* IrAsSe in P213: MS2 cell volume V 209.2 Å³, number of atoms in the cell 12
* Li4SrAs2 in R-3m, no. 166: PBEsol unit cell volume (hexagonal axes) 393.8 Å³, number of atoms in the cell 21
* SrPtO3 in Pnma, no. 62: r2SCAN unit cell volume 254.2 Å³, number of formula units Z 4
* Sn3SiO8 in C2/m, no. 12: PBEsol unit cell volume 263.0 Å³, number of atoms in the cell 24
* TaNb3N4Br4 in P3m1, no. 156: PBE+D3(BJ) volume of the conventional unit cell 205.9 Å³, number of formula units Z 1, volume per atom 17.16 Å³
* SrLaAu2 in Amm2, no. 38: r2SCAN volume of the conventional unit cell 226.7 Å³, number of formula units Z 2
* Tl3AtF2 in P21/m, no. 11: r2SCAN+rVV10 unit cell volume (12 atoms) 332.9 Å³
* Fe2MnAl in P4mm, no. 99: r2SCAN conventional cell volume (4 atoms) 51.04 Å³, volume per atom 12.76 Å³
* CH4N2S (thiourea) in P21/c, no. 14: rVV10 unit-cell volume 372.5 Å³, number of atoms in the cell 32, volume per atom 11.64 Å³
* CsBO2 in R-3c: r2SCAN+rVV10 unit cell volume (hexagonal axes) 1313 Å³, number of formula units Z 18, volume per atom 18.23 Å³
* VMo5ZrN7 in R3m, no. 160: PBEsol unit-cell volume (hexagonal axes) 422.5 Å³, number of atoms in the cell 42
* Ta2Nb3 in Fmmm, no. 69: r2SCAN+SOC conventional cell volume 361.2 Å³, number of atoms in the cell 20